Simulation summary

- Cu2ZnGeTe3S (Cm): r²SCAN+rVV10 average volume per atom 24.4 Å³ per atom
- tuite (Ca3(PO4)2), N_{O} defect, Wyckoff site 18h, x = 0.16, y = 0.84, z = 0.57: r²SCAN with HSE06 band edges (remark: further charges may be stable) unpaired electron count at charge +3 0.00, unpaired electron count at charge +1 0.00, unpaired electron count at charge 0 1, unpaired electron count at charge -1 0.00